Within r2SCAN+rVV10, Hg3Te2S (space group Imm2) is found to have a B/G ratio of 3.65, a compressional wave velocity of 2.88 km/s, a shear wave velocity of 1.29 km/s, an average sound speed v_avg of 1.46 km/s, a Debye temperature (Θ_D) of 137 K and a minimum lattice thermal conductivity of 0.31 W/mK.
BaMg2InSi (space group I4mm) was studied in r²SCAN (remark: metallic, and in good metals electrons carry most of the heat), where its B/G ratio equals 1.29, its compressional wave velocity equals 4.71 km/s, its shear wave velocity equals 2.91 km/s, its average sound speed v_avg equals 3.21 km/s, its Debye temperature (Θ_D) equals 319 K and its minimum lattice thermal conductivity equals 0.65 W/mK.
C4H4BrCsN2O3 (space group P21/c) was studied in r2SCAN+rVV10, where its B/G ratio equals 1.87, its compressional wave velocity equals 3.07 km/s, its shear wave velocity equals 1.72 km/s, its average sound speed v_avg equals 1.91 km/s, its Debye temperature (Θ_D) equals 238 K and its minimum lattice thermal conductivity equals 0.63 W/mK.
Mg6AgAl2 (space group P-62m) was studied in r²SCAN (remark: metallic, and in good metals electrons carry most of the heat), where its B/G ratio equals 2.13, its compressional wave velocity equals 5.50 km/s, its shear wave velocity equals 2.96 km/s, its average sound speed v_avg equals 3.30 km/s, its Debye temperature (Θ_D) equals 362 K and its minimum lattice thermal conductivity equals 0.86 W/mK.